Computed values

crystal, space group, case, experiment, functional, remark, result
tetragonal HfZr2Fe3, "P4/mmm, #123", -, -, DFT (r2SCAN), -, compression modulus 134 GPa
tetragonal V3B2(100)/InSe(0001) [P-6m2], -, -, -, r2SCAN+rVV10, this method failed a lab check: work of separation, interface separation energy 1.78 J/m^2
tetragonal CuInS2(110)/cubic AlAs(110) stack, -, -, -, r2SCAN+rVV10 with HSE06 band edges, -, VBO (film − the substrate) -0.10 eV
Er5Mg24, I-43m, -, -, DFT (r2SCAN), -, compression modulus 42 GPa
monoclinic Pt5Si4, "P2_1/m, #11", temperature: 300, -, Boltzmann equation in r2SCAN, "without scattering by electrons; metallic, and in good metals electrons carry most of the heat; the lattice part leaves out scattering by electrons, so may be too high", "r2SCAN BTE lattice thermal conductivity at room temperature, averaged over x, y and z 2.72 W/m-K; smallest eigenvalue of the κL tensor at room temperature (r2SCAN-BTE) 2.08 W/m-K; κL anisotropy (max/min) at room temperature from the r²SCAN phonon BTE 1.55"
monoclinic C6H6NNaO3S, "P2_1/c, #14", "oxygen vacancy (V_{O}), 4e site (0.14, 0.7, 0.04), in equilibrium with the decomposition products of the host", -, r2SCAN+rVV10 with HSE06 band edges, -, defect formation enthalpy with the Fermi energy at midgap 0.66 eV
tetragonal Co2HfSi2, "I4/mmm, #139", "hafnium-site lithium (Li_{Hf}), 1 of 5 replaced", -, hybrid DFT (HSE06), -, average DOS within approximately ±0.4 eV of the Fermi level 0.267 states/eV per atom
Sc2S, P4/nmm, -, -, vdW-DF2, -, average DOS within approximately ±0.2 eV of the Fermi level 0.858 states/eV per atom
rhombohedral ordered Cs0.5Li0.5GaH4, "R-3, #148", -, -, r2SCAN shifted to the HSE06 gap, -, refractive index perpendicular to the c axis at 589 nm 1.70; refractive index along the c axis at 589 nm 1.69
orthorhombic CsAgZnSe2, "Cmme, #67", -, -, GW (G0W0@r2SCAN), -, theoretical smallest direct gap 3.205 eV
hexagonal YN (yttrium mononitride), "P6_3/mmc, #194", at T = 300 K, -, DFT (r2SCAN), -, phonon frequency below which 50% of the heat is carried for a grain size of 100 nm 123 1/cm; phonon frequency below which 90% of the heat is carried for a grain size of 100 nm 229 1/cm
MgMnNi4Au2N2, I4/mmm, -, -, HSE12s, not the ground state, total magnetic moment per atom 0.6 μB per atom
tetragonal ordered MgSn0.5Si0.5As2, "I-4, #82", -, -, LAK, -, volume per atom 26 Å³ per atom
orthorhombic La2YCo, "Pnma, #62", -, -, DFT (r2SCAN), -, electronic density of states at the Fermi level N(EF) 0.95 per eV per atom
Ti3TaCN3, P4/mmm, -, -, SevenNet-l3i5 (machine-learned potential), -, volume per atom 10 Å³ per atom
Zn4BeS5, I-4, -, -, DFT (r2SCAN), -, modulus of rigidity (G) 41 GPa; E 105 GPa
tetragonal Ca2CuAu3Al4, "P-4m2, #115", -, -, DFT (r2SCAN), -, compression modulus 88 GPa
trigonal Cd5HgS5Se, "P3m1, #156", -, -, vdW-DF2, -, theoretical smallest direct gap 0.320 eV
tetragonal LaFeRhGe2, "I-4m2, #119", -, -, DFT (r2SCAN), -, mean atoms-in-molecules (AIM) basin volume for La 21.4 Å³; mean atoms-in-molecules (AIM) basin volume for Fe 13.5 Å³; mean atoms-in-molecules (AIM) basin volume for Rh 19.8 Å³; mean atoms-in-molecules (AIM) basin volume for Ge 19.2 Å³
Ti4Mn2Rh4Au2Al3Ga, Fmm2, -1.5% uniaxial strain along [010], -, DFT (r2SCAN), -, unit-cell edge length a 8.480 Å; b 8.366 Å; lattice parameter c 12.72 Å; ρ_calc 9.257 g/cm^3; average nearest-neighbor distance 2.581 Å; d_min(Al–first shell) 2.574 Å
trigonal CsAgHfCl6, "P-31c, #163", -, -, r2SCAN+rVV10, -, ΔHf -1.9 eV per atom
WSi2N4, P63/mmc, "neutral N vacancy, N-rich", -, DFT (r2SCAN), -, defect formation enthalpy ΔHf 5.1 eV
orthorhombic SrMg2Hg6, "Immm, #71", cell parameters taken from SrMg2Zn6, -, DFT (r2SCAN), -, average nearest-neighbor distance 2.648 Å; average distance from the Hg site to the atoms in its nearest-neighbour shell 2.765 Å
tetragonal BaMg2In2, "P4/mmm, #123", -, -, DFT (r2SCAN), -, PDOS(EF) of barium 5d orbitals per eV per atom of Ba 0.65; PDOS(EF) of indium 5s orbitals per eV per atom of In 0.055; PDOS(EF) of indium 5p orbitals per eV per atom of In 0.54
NaBa3SbS6, R-3c, -, -, r2SCAN+rVV10, -, shortest Sb–S bond length 2.53 Å; shortest Na–S bond length 2.90 Å; shortest Ba–S bond length 3.18 Å
gray arsenic, -, under biaxial strain of +1.2% in the (0001) plane, -, PBEsol+D3(BJ), -, strain-induced change in total energy 3.074 meV/atom; ⟨σ∥⟩ (tension positive) 2.108 GPa
cubic ordered V3Sn0.5Si0.5, "Pm-3, #200", -, -, DFT (r2SCAN), -, modulus of rigidity (G) 71 GPa; E 190 GPa
monoclinic C3H6N6O5, "P2_1/c, #14", 3 GPa, -, TM, -, theoretical smallest direct gap 1.999 eV
1T-manganese dioxide, -, -, -, rVV10, -, lowest zone-center optical phonon frequency (negative if imaginary) 395.4 1/cm
tetragonal Mn3FeIr12, "P4/mmm, #123", -, -, DFT (r2SCAN), -, occupation n_3d per Mn atom 5.6; occupied Mn 3d band centre relative to EF -2.87 eV; occupation n_3d per Fe atom 6.5; occupied Fe 3d band centre relative to EF -3.53 eV; occupation n_5d per Ir atom 7.9; occupied Ir 5d band centre relative to EF -3.51 eV
AgPbSbS3, P21/c, -, "density = 6.22 g/cm³ (freieslebenite, calculated from X-ray cell)", DFT (r2SCAN), -, ρ_calc 5.96 g/cm^3; energy relative to the most stable decomposition products 6 meV/atom; cohesive energy Ec 3.24 eV per atom
hexagonal MnFeAs, "P-62m, #189", -, -, DFT (r2SCAN), -, total magnetic moment per atom 0.0 μB per atom